## Ir8PdZnB6 (Pmmm)
r2SCAN results
real permittivity ε′ at 633 nm: 2.1
Im(ε) at 633 nm: 16

## orthorhombic ZnAuIrMg (Pmmm)
r2SCAN results
real permittivity ε′ at 633 nm: -2.4
Im(ε) at 633 nm: 19

## tetragonal Yb2Cs2AsP (P4mm)
r2SCAN+rVV10 results
real permittivity ε′ at 633 nm: 5.5
Im(ε) at 633 nm: 1.0

## ScTi2Ir9 (P4/mmm)
r2SCAN results
real permittivity ε′ at 633 nm: 15
Im(ε) at 633 nm: 27

## orthorhombic HfCu2Ge (Cmcm)
r2SCAN results
real permittivity ε′ at 633 nm: 5.4
Im(ε) at 633 nm: 24

## SmAu2Al2 (P4/nmm)
r2SCAN results
real permittivity ε′ at 633 nm: -5.0
Im(ε) at 633 nm: 11

## tetragonal Al3Rh2Ru (P4/mmm)
r2SCAN results
real permittivity ε′ at 633 nm: 0.57
Im(ε) at 633 nm: 13

## tetragonal GaSrBa (I4mm)
r2SCAN+rVV10 results
real permittivity ε′ at 633 nm: -5.7
Im(ε) at 633 nm: 11

## monoclinic IrPbBr6 (C2/m)
r2SCAN+rVV10 results
real permittivity ε′ at 633 nm: 5.2
Im(ε) at 633 nm: 0.68

## tetragonal IrTiCa (P4/nmm)
r2SCAN results
real permittivity ε′ at 633 nm: -0.99
Im(ε) at 633 nm: 13

## monoclinic NaGeTeO5 (C2/c)
r2SCAN results
real permittivity ε′ at 633 nm: 2.7
Im(ε) at 633 nm: 0.19

## orthorhombic Zn2Pd3Si (Cmmm)
r2SCAN results
real permittivity ε′ at 633 nm: -8.6
Im(ε) at 633 nm: 4.7

## orthorhombic Rh2Ni2Y3Si4 (Immm)
r2SCAN results
real permittivity ε′ at 633 nm: -1.4
Im(ε) at 633 nm: 13

## triclinic Al6Ag (P-1)
r2SCAN results
real permittivity ε′ at 633 nm: -32
Im(ε) at 633 nm: 34

## rhombohedral InBi3Ag4S8 (R-3m)
r2SCAN results
real permittivity ε′ at 633 nm: 20
Im(ε) at 633 nm: 8.3

## tetragonal Ir4RhNb5 (P4/mmm)
r2SCAN results
real permittivity ε′ at 633 nm: 13
Im(ε) at 633 nm: 27

## rhombohedral Ir3VHf2 (R-3m)
r2SCAN results
real permittivity ε′ at 633 nm: 5.4
Im(ε) at 633 nm: 31

## cubic TaMn2Si (Fm-3m)
r2SCAN results
real permittivity ε′ at 633 nm: 28
Im(ε) at 633 nm: 18

## Ti2AuC (Cmcm)
r2SCAN results
real permittivity ε′ at 633 nm: 1.6
Im(ε) at 633 nm: 21

## hexagonal Ru3Y2Si (P63/mmc)
r2SCAN results
real permittivity ε′ at 633 nm: -0.89
Im(ε) at 633 nm: 26

## rhombohedral Al3Pd4Ca (R-3m)
r2SCAN results
real permittivity ε′ at 633 nm: -8.2
Im(ε) at 633 nm: 11

## orthorhombic AuCa2 (Pnma)
r2SCAN results
real permittivity ε′ at 633 nm: -11
Im(ε) at 633 nm: 13

## monoclinic Ni3Fe (C2/m)
r2SCAN results
real permittivity ε′ at 633 nm: -7.7
Im(ε) at 633 nm: 27

## tetragonal Zn2Ag2Sr (P4/nmm)
r2SCAN results
real permittivity ε′ at 633 nm: -18
Im(ε) at 633 nm: 12

## orthorhombic CuSrBaGe2Si (Fmmm)
r2SCAN results
real permittivity ε′ at 633 nm: 9.0
Im(ε) at 633 nm: 15

## orthorhombic IrNiMg (Imma)
r2SCAN results
real permittivity ε′ at 633 nm: -13
Im(ε) at 633 nm: 26

## tetragonal HfGaTe (P4/nmm)
r2SCAN results
real permittivity ε′ at 633 nm: 5.2
Im(ε) at 633 nm: 9.0

## VBe12 (I4/mmm)
r2SCAN results
real permittivity ε′ at 633 nm: 1.5
Im(ε) at 633 nm: 16

## EuRh2 (Fd-3m)
r2SCAN results
real permittivity ε′ at 633 nm: -14
Im(ε) at 633 nm: 25

## tetragonal Bi5In2Ca (I4/mmm)
r2SCAN+rVV10 results
real permittivity ε′ at 633 nm: -23
Im(ε) at 633 nm: 21

## tetragonal InAg2TlSe4 (I-4)
r2SCAN+rVV10 results
real permittivity ε′ at 633 nm: 3.7
Im(ε) at 633 nm: 6.3

## orthorhombic Ga3Pd2Ba3 (Cmcm)
r2SCAN results
real permittivity ε′ at 633 nm: -4.7
Im(ε) at 633 nm: 11